First-principles data

With the Bethe-Salpeter equation for an X-ray absorption spectrum (on r²SCAN's bands), we obtain for formonitrile in #44 a N K-edge XANES first-peak cross section (BSE) of 10.436 Mb.